DFT results

BaMg2MoO6 (P-1) by r²SCAN => crystallographic density Dx 4.26 g cm⁻³, formation energy ΔEcp relative to the most competing phases 114 meV/atom, cohesive energy Ec 5.55 eV per atom
barium scandium molybdenum fluoride Ba4ScMo3F20 (P-1) by r2SCAN+U => crystallographic density Dx 3.85 g cm⁻³, formation energy ΔEcp relative to the most competing phases 55 meV/atom
chromium titanium niobium oxide Cr2TiNbO8 (Imm2) by PBE+U => crystallographic density Dx 4.82 g cm⁻³
sodium copper niobium sulfide NaCu2NbS4 (Ama2) by PBE => crystallographic density Dx 3.09 g cm⁻³, formation energy ΔEcp relative to the most competing phases 20 meV/atom, cohesive energy Ec 4.19 eV per atom
intermetallic Tb3Ni3Ga2 (Cmcm) by PBE => crystallographic density Dx 8.68 g cm⁻³, formation energy ΔEcp relative to the most competing phases 39 meV/atom, DOS at EF 0.83 per eV per atom
BaCr2O3I (P21/m) by r2SCAN+rVV10 => crystallographic density Dx 5.71 g cm⁻³, formation energy ΔEcp relative to the most competing phases 165 meV/atom, cohesive energy Ec 5.03 eV per atom, DOS at EF 0.10 per eV per atom
dicalcium nitride (P-3m1) by r²SCAN => crystallographic density Dx 2.17 g cm⁻³, cohesive energy Ec 3.88 eV per atom, DOS at EF 0.25 per eV per atom
PbAl2Te4 (I-4) by r2SCAN+rVV10 => crystallographic density Dx 5.46 g cm⁻³, formation energy ΔEcp relative to the most competing phases 61 meV/atom, cohesive energy Ec 3.41 eV per atom
PtCuB (R3m) by r2SCAN+rVV10 => crystallographic density Dx 12.66 g cm⁻³, formation energy ΔEcp relative to the most competing phases 206 meV/atom, cohesive energy Ec 5.49 eV per atom, DOS at EF 0.19 per eV per atom
cesium sodium vanadium oxide Cs2NaVO4 (P2_1/m) by r²SCAN => crystallographic density Dx 4.33 g cm⁻³, formation energy ΔEcp relative to the most competing phases -32 meV/atom, cohesive energy Ec 4.69 eV per atom
intermetallic Cs2SrPbSn3 (P2_1/m) by r²SCAN => crystallographic density Dx 5.01 g cm⁻³, formation energy ΔEcp relative to the most competing phases 13 meV/atom, cohesive energy Ec 2.73 eV per atom
Mn2O(SeO3)2 (C2) by r2SCAN+U+rVV10 => crystallographic density Dx 3.86 g cm⁻³
full-Heusler YPd2Pb by r²SCAN => crystallographic density Dx 10.55 g cm⁻³, formation energy ΔEcp relative to the most competing phases 11 meV/atom, cohesive energy Ec 4.53 eV per atom, DOS at EF 0.46 per eV per atom
KPd2Tl (P63/mmc) by r²SCAN => crystallographic density Dx 6.89 g cm⁻³, formation energy ΔEcp relative to the most competing phases -7 meV/atom, DOS at EF 0.34 per eV per atom
cesium technetium fluoride Cs2TcF6 (P-3m1) by r²SCAN => crystallographic density Dx 4.68 g cm⁻³, formation energy ΔEcp relative to the most competing phases -63 meV/atom, cohesive energy Ec 4.32 eV per atom
intermetallic Lu2Cu2AgAl (Cmcm), no spin by r²SCAN => crystallographic density Dx 9.62 g cm⁻³, cohesive energy Ec 4.14 eV per atom, DOS at EF 0.497 per eV per atom
zinc tungsten nitride ZnW3N5 (Cm) by r²SCAN => crystallographic density Dx 12.07 g cm⁻³, formation energy ΔEcp relative to the most competing phases 34 meV/atom, cohesive energy Ec 5.96 eV per atom, DOS at EF 0.05 per eV per atom
NaMoO3 (P63/mmc) by r²SCAN => crystallographic density Dx 4.37 g cm⁻³, formation energy ΔEcp relative to the most competing phases 195 meV/atom, cohesive energy Ec 5.05 eV per atom, DOS at EF 0.30 per eV per atom
calcium arsenide Ca3As4 (P2_1/c) by r²SCAN => crystallographic density Dx 4.04 g cm⁻³, formation energy ΔEcp relative to the most competing phases 19 meV/atom, cohesive energy Ec 3.63 eV per atom
cadmium gallium aluminum telluride CdGaAlTe4 (I-4) by r2SCAN+rVV10 => crystallographic density Dx 5.32 g cm⁻³, formation energy ΔEcp relative to the most competing phases 0 meV/atom, cohesive energy Ec 3.09 eV per atom
intermetallic ReTc (Pmma) by r²SCAN => crystallographic density Dx 16.32 g cm⁻³, formation energy ΔEcp relative to the most competing phases 6 meV/atom, cohesive energy Ec 6.90 eV per atom, DOS at EF 0.83 per eV per atom
rubidium barium vanadium fluoride Rb2Ba2V3F12 (R-3m) by r2SCAN+U => crystallographic density Dx 4.90 g cm⁻³, formation energy ΔEcp relative to the most competing phases 17 meV/atom
dicalcium phosphate (Cc) by r²SCAN => crystallographic density Dx 2.95 g cm⁻³, cohesive energy Ec 5.29 eV per atom; vs measured: CaHPO4 (monetite, P-1): density 2.929 g/cm³ (298 K)
LaI2 (P-3m1), no spin by r2SCAN+rVV10 => crystallographic density Dx 5.46 g cm⁻³, cohesive energy Ec 3.96 eV per atom, DOS at EF 0.703 per eV per atom
intermetallic SrAuAl (I4_1md) by r²SCAN => crystallographic density Dx 6.58 g cm⁻³, formation energy ΔEcp relative to the most competing phases 38 meV/atom, cohesive energy Ec 3.58 eV per atom, DOS at EF 0.59 per eV per atom
BaS·8H2O (Amm2) by r²SCAN => crystallographic density Dx 2.42 g cm⁻³, formation energy ΔEcp relative to the most competing phases 38 meV/atom, cohesive energy Ec 3.62 eV per atom
NaPd (P-6m2) by r²SCAN => crystallographic density Dx 6.27 g cm⁻³, cohesive energy Ec 2.65 eV per atom, DOS at EF 0.297 per eV per atom
Ca3CN (C2/m) by r2SCAN+rVV10 => crystallographic density Dx 2.13 g cm⁻³, formation energy ΔEcp relative to the most competing phases 98 meV/atom, cohesive energy Ec 4.39 eV per atom
Zr2HS3Cl3 (Cm) by r²SCAN => crystallographic density Dx 2.82 g cm⁻³, formation energy ΔEcp relative to the most competing phases 43 meV/atom, cohesive energy Ec 4.55 eV per atom
Tc4O11F6 (P-1) by r2SCAN+rVV10 => crystallographic density Dx 4.03 g cm⁻³, formation energy ΔEcp relative to the most competing phases 13 meV/atom, cohesive energy Ec 4.70 eV per atom
rubidium gallium oxide RbGaO2 (R-3m) by r²SCAN => crystallographic density Dx 5.95 g cm⁻³, formation energy ΔEcp relative to the most competing phases 245 meV/atom, cohesive energy Ec 4.09 eV per atom
La2CTe (R-3m) by r2SCAN+rVV10 => crystallographic density Dx 6.44 g cm⁻³, cohesive energy Ec 5.66 eV per atom